| crystal | symmetry | system | method | γ_surf [J m⁻²] |
|---|---|---|---|---|
| Ni4CdO8 | R-3m, #166 | (0001) facet | r²SCAN | 0.87 |
| GaCdCuS3 | Cc, #9 | (101) facet | r²SCAN+rVV10 | 0.66 |
| Al3Tc3Hf2Sc4 | P-3m1, #164 | (0001) facet | r²SCAN | 1.79 |
| Mo3V2H | I-4m2, #119 | (001) facet | r²SCAN | 2.81 |